Calculated properties

Q: What does r²SCAN give for Hf10C9 (space group C2/c)?
A: The DOS at E_F with SOC is 0.20 per eV per atom and the binding energy per atom relative to free atoms (SOC included) is 7.84 eV per atom.

Task: estimate the r²SCAN result for TaPt3Zn2 (space group P4/mmm).
Answer: DOS at E_F with SOC 0.35 per eV per atom and binding energy per atom relative to free atoms (SOC included) 4.96 eV per atom